crystal; space group; case; functional; remark; result
hexagonal Al4SiC4; -; n-type carriers; r2SCAN+SOC; -; "Seebeck coefficient (1e+18 cm⁻³ doping, 300 K) -459 μV/K; Seebeck coefficient (1e+19 cm⁻³ doping, 300 K) -265 μV/K; Seebeck coefficient (1e+20 cm⁻³ doping, 300 K) -102 μV/K; Seebeck coefficient (1e+21 cm⁻³ doping, 300 K) -26 μV/K"
Li2Ca6Mg3ZrS12 (1 1 -3); Cm, no. 8; -; r2SCAN+rVV10; -; surface energy per unit area 0.8 J/m²
vanadium iridium silicide V2IrSi2; P4/mbm, no. 127; -; r²SCAN; -; "reflectance at 450 nm 48 %; reflectance at 550 nm 52 %; reflectance at 633 nm 52 %; reflectance at 650 nm 52 %"
indium tin antimonide InSnSb; P3m1, no. 156; -; GGA-PBEsol; without LO-TO splitting; highest phonon wavenumber at q = 0 (without LO–TO splitting) 122 1/cm